derived from AFQMC on cohesion (with the RPA's size correction) gives CaZn3O4 (Cm) a correlation contribution to the cohesive energy of 1.58 eV per atom.
derived from AFQMC on cohesion (with the RPA's size correction) gives Sn₃SrS₄ (Pm) a correlation contribution to the cohesive energy of 1.82 eV per atom.